First-principles data

| Compound | Space group | Functional | Cohesive energy by diffusion Monte Carlo [eV per atom] |
|---|---|---|---|
| NaBaTeF | P4/nmm | diffusion Monte Carlo on cohesion (with LDA's fixed nodes) | 4.12 |
| barite-type BaSeO₄ | - | diffusion Monte Carlo on cohesion (with LDA's fixed nodes) | 4.46 |
| MgB₂O₄ | C2/c | diffusion Monte Carlo on cohesion (with LDA's fixed nodes) | 6.32 |
| Al3BC3 | P63/mmc | diffusion Monte Carlo on cohesion (with LDA's fixed nodes) | 5.88 |